Calculated properties

Task: estimate the r2SCAN result for tetragonal SnCSi$_6$ [P$\bar{4}$2m].
Answer: enthalpy of formation 0.3 eV/atom

Q: What does r2SCAN + spin-orbit coupling give for orthorhombic Fe$_6$NiGa$_2$ [Immm]?
A: The orbital magnetic moment of nickel with spins along the a axis is 0.054 μB and the Ni orbital magnetic moment (spin quantization axis along b) is 0.054 μB.